Ba₂MgFeO₆ (Fm3̄m, cubic) / r2SCAN+U / formation energy relative to the convex hull 100 meV atom⁻¹ / density of states at the Fermi level 0.45 per eV per atom / bare electronic specific heat coefficient γ 10.6 mJ/(mol K²) / theoretical density 5.90 g/cm3
Sc₂Ni₄AlGe₃ (P4̄m2, tetragonal) / r2SCAN / formation energy relative to the convex hull 76 meV atom⁻¹ / cohesive energy per atom 4.83 eV per atom / density of states at the Fermi level 0.53 per eV per atom / bare electronic specific heat coefficient γ 12.5 mJ/(mol K²) / theoretical density 6.44 g/cm3
AlB2-type NbB₂ / r2SCAN with the coupling to phonons / Sommerfeld constant from r2SCAN with any spin-orbit coupling correction included 4.24 mJ/(mol K²) [experiment: Sommerfeld coefficient = 2.361 mJ/(mol K²)]
YRh₂B₂C (I4/mmm, tetragonal) / r2SCAN / Cv (T = 50 K) 23.4 J/(mol K) / Cv (T = 100 K) 56.4 J/(mol K) / Cv (T = 200 K) 96.6 J/(mol K) / Cv (T = 298 K) 116.4 J/(mol K) / Cv (T = 600 K) 137.4 J/(mol K) / Cv (T = 1000 K) 144.6 J/(mol K)
CoNi₅Si₃ (Amm2, orthorhombic) / a learned potential, harmonic, at constant volume, without any electrons' part, on a structure that the potential relaxed and DFT didn't / constant-volume heat capacity CV at 298 K (MLIP, harmonic approximation) 198.0 J/(mol K)
Ba3Ta2MoO9 (P-3m1) / r2SCAN+U / formation energy relative to the convex hull 54 meV atom⁻¹ / density of states at the Fermi level 0.12 per eV per atom / bare electronic specific heat coefficient γ 4.3 mJ/(mol K²) / theoretical density 8.09 g/cm3 / DFT+SOC formation energy -3.143 eV per atom
Cr₁₂Fe₂Ru (I4/m, tetragonal) / PBEsol+DMFT / electronic specific heat coefficient Cel/T 74.43 mJ/(mol K²)
Cr3Si-type Nb₃Pt / PBEsol+DMFT / electronic specific heat coefficient Cel/T 17.236 mJ/(mol K²)